Simulation summary

formula  space group  functional  largest altermagnetic splitting between spin-up and spin-down bands [eV]  average altermagnetic spin splitting [eV]  energy by which the lowest altermagnetic ordering is favored over its best non-AM competitor [meV per magnetic atom]
MnRhO4  I41md  DFT (r2SCAN)  0.39  0.060  1.3
Cu2As2O7  Fdd2  r²SCAN+U  0.12  0.015  0.0